Simulation summary

formula, space group, theory, result
Ca3AsP, R-3, "r2SCAN+rVV10 with independent particles and r2SCAN+rVV10's gap, where absorption reaches 1 per μm", E(α = 1 μm⁻¹) 1.90 eV
LuSeF, P4/nmm, r2SCAN, formation energy from the elements -3.04 eV per atom
Y2ThSe4, Cmmm, r2SCAN+rVV10, cell volume per atom 27.1 Å³ per atom
MgMoN2, P63/mmc, PBEsol, minimum optical phonon frequency ω_min at the Γ point (imaginary modes negative) 122.4 cm⁻¹; directionally averaged lattice thermal conductivity κ_L at 300 K 54.91 W m-1 K-1; lattice thermal conductivity κ_⊥ (normal to c) at 300 K 68.11 W m-1 K-1; c-axis κ_lat at 300 K 28.50 W m-1 K-1; average lattice thermal conductivity of the isotopically pure crystal at 300 K 67.62 W m-1 K-1